Within r²SCAN+rVV10, skippenite (Bi2TeSe2) (R-3m) is found to have a ΔHf of -0.3 eV/atom. Measurements on it find a formation enthalpy of -128 kJ/mol. Within r²SCAN+U, a statistically disordered mixed crystal of (TixIn1−x)2O3 (x = 0.75) (R-3c, #167) is found to have a mean atomic volume of 11 Å³ per atom. C2H6Cd3I6N2O2 (Pnnm, #58) was studied in r²SCAN+rVV10, where its minimum N–H interatomic distance equals 1.01 Å, its minimum C–H interatomic distance equals 1.10 Å, its minimum C–O interatomic distance equals 1.25 Å, its minimum Cd–O interatomic distance equals 2.32 Å, its minimum H–I interatomic distance equals 2.76 Å and its minimum Cd–I interatomic distance equals 2.92 Å. Within r²SCAN+rVV10, SrSnGeO5 (C2/c, #15) is found to have a mean atomic volume of 13 Å³ per atom. Within DFT (PBEsol), Sc2CuZn3 (R-3m, #166) (remark: doubtful) is found to have an intrinsic resistivity at 300 K of 35 micro-ohm cm. RbY5Se8 (C2/m) was studied in r²SCAN+rVV10, where its m*_DOS (electrons) equals 0.89 m_e, its electron effective density of states (Nc) at 300 K equals 2.1e+19 cm^-3, its gap to the next-higher conduction band equals 0.32 eV, its hole effective mass mp* equals 1.2 m_e, its density of states effective mass of holes equals 2.0 m_e and its Nv at 300 K equals 7.2e+19 cm^-3. Within HSE06 hybrid DFT, CsLiAg2Cl4 (I-42m, #121) is found to have a theoretical lowest direct bandgap of 3.77 eV and a theoretical band gap including spin-orbit coupling of 3.18 eV. CsRb(N3)2 (I422, #97) was studied in r2SCAN meta-GGA, where its mean atoms-in-molecules (AIM) basin volume for Cs equals 35.4 Å3, its mean atoms-in-molecules (AIM) basin volume for Rb equals 28.4 Å3 and its mean atoms-in-molecules (AIM) basin volume for N equals 16.5 Å3. Within r²SCAN+rVV10, C11H21N2O5P (P21, #4) is found to have an energy separation between the two highest valence bands of 0.00 eV. Within r2SCAN meta-GGA, Sr2MgPt4As3 (P-4m2) is found to have a Fermi-level DOS including spin-orbit effects of 0.48 per eV per atom. AlB2(0001) (P6/mmm, #191) (terminated by 2 B, with Al beneath) was studied in r2SCAN meta-GGA, where its work function φ equals 6.0 eV. Within r2SCAN meta-GGA, Sc6FeTe2 (P-62m, #189) is found to have a Te 5p orbital occupancy per atom of 4.6 and a mean energy of the filled tellurium 5p states measured from the Fermi level of -4.72 eV.